DFT results

When WCoSi (No. 62) is calculated with DFT (r2SCAN), the elastic constant C$_{11}$ is 427 GPa, the elastic constant C$_{12}$ is 225 GPa, the elastic constant C$_{13}$ is 145 GPa, the elastic constant C$_{22}$ is 396 GPa, the elastic constant C$_{23}$ is 227 GPa and the elastic constant C$_{33}$ is 455 GPa.

We ran DFT (r2SCAN) on Y$_4$Rh$_2$Pt (No. 166) and found that its elastic constant C$_{11}$ is 141 GPa, its elastic constant C$_{12}$ is 67.8 GPa, its elastic constant C$_{13}$ is 74.4 GPa, its elastic constant C$_{33}$ is 120 GPa, its elastic constant C$_{44}$ is 52.6 GPa and its elastic constant C$_{14}$ is 17.9 GPa.